Simulation summary

CaPtIn2 [Cmcm] by PBEsol with spin–orbit coupling => λe-ph 0.29, partial λ of the lowest three phonon branches relative to λ_tot 27 %, critical temperature for superconductivity 0.00 K, anisotropic superconducting transition temperature 0.00 K, Sommerfeld constant γ including the electron-phonon factor (1 + λ) 5.1 mJ/(K² mol of formula units), N(EF) for both spins 0.42 per eV per atom